{"compound": "Al2TiN3", "space_group": "Cmmm", "method": "r²SCAN-L", "unit cell volume (Z = 4) [Å³]": 210.4}
{"compound": "Hf6CN2", "space_group": "P-31m", "method": "r2SCAN", "unit cell volume (9 atoms) [Å³]": 142.1, "volume per atom [Å³]": 15.79}